Calculated properties

r2SCAN run on Ru3W in Pm-3m, #221 finished: cell volume V = 56.31 Å³, number of atoms in the cell = 4
PBEsol run on Cu2AgCo in P-6m2, #187 finished: cell volume V (Z = 1) = 50.50 Å³, volume per atom = 12.62 Å³
LDA run on K2AgInCl6 in Fm-3m finished: unit cell volume = 1025 Å³, number of formula units Z = 4
r2SCAN run on Ga2Au in Cmce, #64 finished: conventional cell volume = 450.4 Å³, number of formula units Z = 8